| Formula | Symmetry | Case | Method | Remark | Largest displacement magnitude among host-lattice atoms [Å] |
|---|---|---|---|---|---|
| AgScP2O7 | C2, No. 5 | neutral Cu interstitial (Cu_i), 33 atoms per supercell | GGA-PBEsol | - | 0.640 |
| Zn2MgS3 | Cmc21, No. 36 | neutral O interstitial (O_i), 48 atoms per supercell | r²SCAN | - | 0.556 |
| Al3Ga4InP8 | P-4m2, No. 115 | neutral H interstitial (H_i), 32 atoms per supercell | r²SCAN | - | 0.281 |
| Ru6CaP4 | P-6m2, No. 187 | neutral N interstitial (N_i), 33 atoms per supercell | r²SCAN | - | 0.399 |
| In3AuBa | I4mm, No. 107 | neutral Au self-interstitial (Au_i), 25 atoms per supercell | r²SCAN | - | 0.482 |
| GaIn5As5Sb | Cm, No. 8 | neutral Li interstitial (Li_i), 36 atoms per supercell | r²SCAN | - | 0.118 |
| La2Pt4AuSn3 | P-4m2 | neutral H interstitial, 30-atom cell | GGA-PBEsol | - | 0.291 |
| ordered WS0.5Se1.5 | Imm2, No. 44 | neutral W self-interstitial (W_i), 24 atoms per supercell | r2SCAN+rVV10 | doubtful: the cells may differ in a second way, such as a distortion that only some of them made, so their differences needn't come from the stated change | 0.930 |